Q: What does r2SCAN+SOC give for neutral arsenic on the selenium site (site 1 of 2) in Y4SbAsSe2 (space group P2/m) (32-atom cell)?
A: The mean density of states in a window of roughly ±0.4 eV centred on E_F is 0.313 states/eV per atom.

Q: What does r2SCAN+rVV10 give for an iron dopant on a sulfur site (site 4 of 8) in AsS2 (space group P21) (1 in 16)?
A: The a-axis length is 7.390 angstrom, the length of lattice vector b is 9.812 angstrom, the cell parameter along the c axis is 8.056 angstrom, the avg. dopant–NN distance is 2.251 angstrom and the change in average atomic volume is 2.213 %.